Calculations on Y2NiRh3 (R-3m) with r²SCAN yield a mean atoms-in-molecules (AIM) basin volume for Y of 14.5 Å^3, a mean atoms-in-molecules (AIM) basin volume for Ni of 14.2 Å^3 and a mean atoms-in-molecules (AIM) basin volume for Rh of 19.4 Å^3.

Calculations on Ba2TiGe2O8 (P4bm, no. 100) with r²SCAN yield a Fröhlich coupling constant α for electrons of 7.87 and an average LO phonon energy of 34 meV.

With r²SCAN, we obtain for HfTi3Al3 (P63/m) a number of 5d electrons per hafnium atom in filled states of 3.4, a centre of gravity of the occupied Hf 5d states with respect to the Fermi energy of -2.14 eV, a number of 3d electrons per titanium atom in filled states of 2.9, a centre of gravity of the occupied Ti 3d states with respect to the Fermi energy of -1.38 eV, a number of 3p electrons per aluminum atom in filled states of 2.3 and a centre of gravity of the occupied Al 3p states with respect to the Fermi energy of -3.00 eV.

Calculations on C12H8F12I2N2 (P-1, no. 2) with HSE06 yield a computed smallest direct gap of 5.43 eV, a computed band gap with SOC of 5.11 eV and a computed minimum vertical band gap in the presence of SOC of 5.18 eV.

With r2SCAN+U, we obtain for CsVOF3 (Pbam, no. 55) a net spin moment of 0.00 μB/atom.

Calculations on BaRh2Cu (R-3m) with HSE06 yield a lowest zone-centre optic mode frequency (negative when imaginary) of 43.04 cm-1.

Calculations on YPd4Al3 (R-3m, no. 166) with r²SCAN yield a reflectance at a wavelength of 450 nm of 45 %, a reflectance at a wavelength of 550 nm of 63 %, a reflectance at a wavelength of 633 nm of 77 % and a reflectance at a wavelength of 650 nm of 77 %.

Calculations on Ag2CdPdCl6 (P1, no. 1) with r2SCAN+rVV10 yield a computed Eg of 1.14 eV.

Calculations on RbK3Np2Se6 (C2/m) with r2SCAN+rVV10 shifted to the HSE06 gap yield a static refractive index n(0) of 2.27, an electronic contribution to the dielectric constant of 5.17, a n at 589 nm of 2.60, a long-wavelength Δn of 0.244, a birefringence Δn at 589 nm of 0.494 and a direct absorption onset at α = 1 μm⁻¹ of 1.88 eV.

Calculations on the Ni4FeS4 (213) surface (I-42m, no. 121) with r²SCAN yield a surface energy σ of 0.62 J/m^2.

Calculations on substitutional Ag on the Cd site in CdHg3STe3 (Pmm2, no. 25) (1 in 4) with LDA (remark: doubtful: it includes the strain energy of another functional's geometry) yield a substitution energy of 1.18 eV.

Calculations on InTe2Se (P2_1/m, no. 11) (at 300 K) with r2SCAN+rVV10 (remark: metallic, and in good metals electrons carry most of the heat; the lattice part leaves out scattering by electrons, so may be too high) yield a κL of 1.6 W/(m·K), a kL (no isotope scattering) of 1.6 W/(m·K), a lattice thermal conductivity including grain-boundary scattering (100 nm grains) of 1.4 W/(m·K), a thermal diffusivity due to phonons of 1.2 mm²/s, a volumetric heat capacity at constant volume of 1.36 MJ/(m³ K) and a heat-capacity-weighted mean anharmonic linewidth relative to frequency (%) of 2.9.

With r²SCAN, we obtain for ZnGeTeO6 (P312, no. 149) a Zn-site Vzz of -0.50 ×10²¹ V/m², an EFG asymmetry parameter η at the Zn site of 0.00, a magnitude of e²qQ/h at the Zn site of 1.47 MHz, a highest NQR transition frequency for Zn of 0.442 MHz, a Ge-site Vzz of 2.30 ×10²¹ V/m² and an EFG asymmetry parameter η at the Ge site of 0.00.

Calculations on mobile electrons in YbPo (Fm-3m, no. 225) with r2SCAN + SOC (remark: The undoped crystal's own electrons and holes change the coefficient by 10 μV/K or more up to 10²⁰ per cm³ at 300 K, up to 10²¹ at 600 K and up to 10²¹ at 900 K, and the second set's often at heavier doping and lower temperature too. Those values hang on the overlap, and on giving electrons and holes the same relaxation time. r2SCAN can close a real gap. HSE06 gives these bands a gap of 0.45 eV) yield a Seebeck coefficient (1e+18 cm⁻³ doping, 300 K) of -72 μV/K, a Seebeck coefficient (1e+19 cm⁻³ doping, 300 K) of -72 μV/K, a Seebeck coefficient (1e+20 cm⁻³ doping, 300 K) of -71 μV/K and a Seebeck coefficient (1e+21 cm⁻³ doping, 300 K) of -42 μV/K.

Calculations on EuGa4 (I4/mmm, no. 139) with r²SCAN yield a density of states within about 0.2 eV of the Fermi energy of 0.285 states/eV per atom, a spin polarisation near the Fermi level of 39.57 % and a largest single-site spin moment (m_max) of 6.902 Bohr magnetons.

With r2SCAN+rVV10 with HSE06 band edges, we obtain for the F-43m indium phosphide (110)/F-43m HoAuSn(110) interface (remark: 4f levels left out) a valence-band offset (InP minus HoAuSn) of -1.14 eV and a conduction-band offset (InP minus HoAuSn) of 0.20 eV.

Calculations on Ag2Zn4Ga (C2/m, no. 12) with r²SCAN yield a shear modulus of 38.1 GPa, a tensile modulus of 100 GPa, a Poisson ratio of 0.31, a density of 8.10 g/cc, a bulk modulus (K) of 89.1 GPa and a universal anisotropy factor AU of 0.98.

Calculations on Sc2TiGaO (P4/mmm, no. 123) with r²SCAN yield an E_f of -1.54 eV per atom.

With r²SCAN, we obtain for Pt5Cu2Ge (Pbam, no. 55) a bare Drude plasma energy of 3.95 eV, a minimum unscreened plasma energy over polarizations of 3.59 eV, a negative of the ratio of the real to the imaginary part of the permittivity at 633 nm of 0.40, a solar absorptance αs (opaque) of 34 %, a luminous transmittance of a 10 nm thick film of 24 % and a width of the hyperbolic frequency range of 0.00 eV.

With r²SCAN, we obtain for Sr2Cu3Si2 (C2/m) a PDOS(EF) of strontium 4d orbitals per eV per atom of Sr of 0.68, a PDOS(EF) of copper 3d orbitals per eV per atom of Cu of 0.098 and a PDOS(EF) of silicon 3p orbitals per eV per atom of Si of 0.33.

Calculations on a RhSb contact to gallium nitride (000-1) with r2SCAN with HSE06 band edges (remark: this method failed its lab check) yield an n-type Schottky barrier of 1.81 eV and a p-type Schottky barrier of 1.34 eV.

Calculations on SrIr3Sn2 (P6/mmm) with r²SCAN yield a K0 of 146 GPa.

Calculations on CsLiSO3·2H2O (Cm) with r²SCAN yield a mass-specific isochoric heat capacity at 298 K of 0.684 J/(g K).

With PBEsol, we obtain for the La3GaO (110) surface (P4/mmm, no. 123) (5.3 Å film) a surface energy σ of 0.78 J/m^2.

Calculations on SrCaMgBi2 (Cmc21) (at 600 K) with r2SCAN+rVV10 yield a κL of 0.76 W/(m·K), a kL (no isotope scattering) of 0.76 W/(m·K), a lattice thermal conductivity including grain-boundary scattering (100 nm grains) of 0.60 W/(m·K), a thermal diffusivity due to phonons of 0.60 mm²/s, a volumetric heat capacity at constant volume of 1.26 MJ/(m³ K) and a heat-capacity-weighted mean anharmonic linewidth relative to frequency (%) of 5.1.

Calculations on a P6_3/mmc holmium(10-10) contact on C2/c gadolinium niobate (010) with r2SCAN+rVV10 with HSE06 band edges (remark: this method failed a lab check: a barrier's change between two metals on one substrate; 4f levels left out) yield an n-type Schottky barrier of 0.55 eV and a p-type Schottky barrier of 4.64 eV.

With r²SCAN, we obtain for FeGe2 (P4_2/mnm, no. 136) an E_f of 0.17 eV per atom.

With r2SCAN+rVV10, we obtain for SrHfSb2 (R-3m, no. 166) a shear modulus of 34.9 GPa, a tensile modulus of 87.4 GPa, a Poisson ratio of 0.25, a density of 7.14 g/cc, a bulk modulus (K) of 58.8 GPa and a universal anisotropy factor AU of 1.6.

Calculations on Ti2TaB6 (P6/mmm, no. 191) with r²SCAN yield an ε′(633 nm) of 0.42 and an ε″(633 nm) of 19.

With r²SCAN, we obtain for La3Mg2Sn (Cmmm, no. 65) a C44 of 35.2 GPa, a C55 of 34.4 GPa and a C66 of 10.2 GPa.

With r2SCAN+rVV10 shifted to the HSE06 gap, we obtain for RbCrSnSe4 (Pm) a computed absorption onset relative to the band gap of 0.46 eV, a direct absorption onset at α = 10 μm⁻¹ of 2.36 eV, an α_dir(589 nm) of 4.7 per μm and an ideal PCE at 0.5 μm absorber thickness (direct transitions only) of 19.7 %.

Calculations on Sr2TeI2 (P-3m1) with r2SCAN+rVV10 shifted to the HSE06 gap yield a direct absorption onset at α = 1 μm⁻¹ of 4.06 eV, a computed absorption onset relative to the band gap of 0.55 eV, a direct absorption onset at α = 10 μm⁻¹ of 4.16 eV, an α_dir(589 nm) of 0.00 per μm and an ideal PCE at 0.5 μm absorber thickness (direct transitions only) of 0.0 %.